[optB88-vdW] In3Te4 (R-3m): total moment μ_tot = 0.00 μB per formula unit
[r²SCAN] Y₂TiCo₂ (Immm): magnetic moment = 0.00 μB/formula unit